Q: What does DFT-r2SCAN give for Na2AgAs (Cmcm, No. 63)?
A: The entropy of lattice vibrations at 50 K is 22.8 J/(mol K), the entropy of lattice vibrations at 100 K is 63.6 J/(mol K), the entropy of lattice vibrations at 200 K is 122.4 J/(mol K), the entropy of lattice vibrations at 298 K is 160.4 J/(mol K), the entropy of lattice vibrations at 600 K is 228.8 J/(mol K) and the entropy of lattice vibrations at 1000 K is 279.2 J/(mol K).

Task: estimate the r2SCAN+rVV10 result for PrCoSi (P4/nmm, No. 129).
Answer: entropy of lattice vibrations at 50 K 7.5 J/(mol K), entropy of lattice vibrations at 100 K 26.4 J/(mol K), entropy of lattice vibrations at 200 K 61.8 J/(mol K), entropy of lattice vibrations at 298 K 87.6 J/(mol K), entropy of lattice vibrations at 600 K 137.1 J/(mol K) and entropy of lattice vibrations at 1000 K 174.6 J/(mol K)

Task: estimate the DFT-r2SCAN result for Na2Cd(SO4)2·2H2O (P2_1/c, No. 14).
Answer: entropy of lattice vibrations at 50 K 36 J/(mol K), entropy of lattice vibrations at 100 K 110 J/(mol K), entropy of lattice vibrations at 200 K 239 J/(mol K), entropy of lattice vibrations at 298 K 342 J/(mol K), entropy of lattice vibrations at 600 K 574 J/(mol K) and entropy of lattice vibrations at 1000 K 777 J/(mol K)

Task: estimate the r2SCAN+rVV10 result for Cd(CH4N2S)2(SCN)2·2H2O (P-1, No. 2).
Answer: entropy of lattice vibrations at 50 K 61 J/(mol K), entropy of lattice vibrations at 100 K 162 J/(mol K), entropy of lattice vibrations at 200 K 336 J/(mol K), entropy of lattice vibrations at 298 K 473 J/(mol K), entropy of lattice vibrations at 600 K 780 J/(mol K) and entropy of lattice vibrations at 1000 K 1058 J/(mol K)

Task: estimate the DFT-r2SCAN result for antiperovskite Mg3BiN.
Answer: entropy of lattice vibrations at 50 K 11.0 J/(mol K), entropy of lattice vibrations at 100 K 38.5 J/(mol K), entropy of lattice vibrations at 200 K 92.5 J/(mol K), entropy of lattice vibrations at 298 K 133.5 J/(mol K), entropy of lattice vibrations at 600 K 215.0 J/(mol K) and entropy of lattice vibrations at 1000 K 277.5 J/(mol K)

Task: estimate the DFT-r2SCAN result for Zr3Cu4Si2 (P-62m, No. 189).
Answer: entropy of lattice vibrations at 50 K 16.2 J/(mol K), entropy of lattice vibrations at 100 K 72.9 J/(mol K), entropy of lattice vibrations at 200 K 181.8 J/(mol K), entropy of lattice vibrations at 298 K 261.0 J/(mol K), entropy of lattice vibrations at 600 K 410.4 J/(mol K) and entropy of lattice vibrations at 1000 K 522.9 J/(mol K)

Q: What does r2SCAN+rVV10 give for vacancy-ordered double perovskite Rb2TiCl6?
A: The entropy of lattice vibrations at 50 K is 60.3 J/(mol K), the entropy of lattice vibrations at 100 K is 144.9 J/(mol K), the entropy of lattice vibrations at 200 K is 268.2 J/(mol K), the entropy of lattice vibrations at 298 K is 350.1 J/(mol K), the entropy of lattice vibrations at 600 K is 502.2 J/(mol K) and the entropy of lattice vibrations at 1000 K is 615.6 J/(mol K).

Q: What does r2SCAN+rVV10 give for ordered Mg0.2Cd0.8Se (I-4, No. 82)?
A: The entropy of lattice vibrations at 50 K is 15.4 J/(mol K), the entropy of lattice vibrations at 100 K is 34.8 J/(mol K), the entropy of lattice vibrations at 200 K is 63.2 J/(mol K), the entropy of lattice vibrations at 298 K is 81.8 J/(mol K), the entropy of lattice vibrations at 600 K is 115.8 J/(mol K) and the entropy of lattice vibrations at 1000 K is 141.0 J/(mol K).

Task: estimate the r2SCAN+rVV10 result for PtAu2F8 (P-1, No. 2).
Answer: entropy of lattice vibrations at 50 K 40 J/(mol K), entropy of lattice vibrations at 100 K 103 J/(mol K), entropy of lattice vibrations at 200 K 213 J/(mol K), entropy of lattice vibrations at 298 K 298 J/(mol K), entropy of lattice vibrations at 600 K 471 J/(mol K) and entropy of lattice vibrations at 1000 K 606 J/(mol K)

Q: What does DFT-r2SCAN give for MgBe2N2 (P-3m1, No. 164)?
A: The entropy of lattice vibrations at 50 K is 0.5 J/(mol K), the entropy of lattice vibrations at 100 K is 3.0 J/(mol K), the entropy of lattice vibrations at 200 K is 19.5 J/(mol K), the entropy of lattice vibrations at 298 K is 42.5 J/(mol K), the entropy of lattice vibrations at 600 K is 106.0 J/(mol K) and the entropy of lattice vibrations at 1000 K is 163.5 J/(mol K).

Task: estimate the DFT-r2SCAN result for chalcopyrite MgSiN2.
Answer: entropy of lattice vibrations at 50 K 0.8 J/(mol K), entropy of lattice vibrations at 100 K 5.2 J/(mol K), entropy of lattice vibrations at 200 K 23.2 J/(mol K), entropy of lattice vibrations at 298 K 43.2 J/(mol K), entropy of lattice vibrations at 600 K 95.2 J/(mol K) and entropy of lattice vibrations at 1000 K 141.6 J/(mol K)

Task: estimate the r2SCAN+rVV10 result for SnB2O3F2 (P31m).
Answer: entropy of lattice vibrations at 50 K 8.8 J/(mol K), entropy of lattice vibrations at 100 K 31.2 J/(mol K), entropy of lattice vibrations at 200 K 77.6 J/(mol K), entropy of lattice vibrations at 298 K 119.2 J/(mol K), entropy of lattice vibrations at 600 K 221.6 J/(mol K) and entropy of lattice vibrations at 1000 K 312.8 J/(mol K)

Task: estimate the r2SCAN+rVV10 result for K4ZnP2 (R-3m).
Answer: entropy of lattice vibrations at 50 K 44.1 J/(mol K), entropy of lattice vibrations at 100 K 116.9 J/(mol K), entropy of lattice vibrations at 200 K 217.7 J/(mol K), entropy of lattice vibrations at 298 K 282.8 J/(mol K), entropy of lattice vibrations at 600 K 401.8 J/(mol K) and entropy of lattice vibrations at 1000 K 490.0 J/(mol K)

Task: estimate the DFT-r2SCAN result for LaY3V4O16 (C222).
Answer: entropy of lattice vibrations at 50 K 26 J/(mol K), entropy of lattice vibrations at 100 K 115 J/(mol K), entropy of lattice vibrations at 200 K 312 J/(mol K), entropy of lattice vibrations at 298 K 475 J/(mol K), entropy of lattice vibrations at 600 K 826 J/(mol K) and entropy of lattice vibrations at 1000 K 1114 J/(mol K)

Q: What does DFT-r2SCAN give for BaCoOS (Cmcm, No. 63)?
A: The entropy of lattice vibrations at 50 K is 12.4 J/(mol K), the entropy of lattice vibrations at 100 K is 40.0 J/(mol K), the entropy of lattice vibrations at 200 K is 88.0 J/(mol K), the entropy of lattice vibrations at 298 K is 122.4 J/(mol K), the entropy of lattice vibrations at 600 K is 188.4 J/(mol K) and the entropy of lattice vibrations at 1000 K is 238.4 J/(mol K).

Q: What does DFT-r2SCAN give for BaAl4O7 (Pnma, No. 62)?
A: The entropy of lattice vibrations at 50 K is 22 J/(mol K), the entropy of lattice vibrations at 100 K is 62 J/(mol K), the entropy of lattice vibrations at 200 K is 143 J/(mol K), the entropy of lattice vibrations at 298 K is 214 J/(mol K), the entropy of lattice vibrations at 600 K is 378 J/(mol K) and the entropy of lattice vibrations at 1000 K is 520 J/(mol K).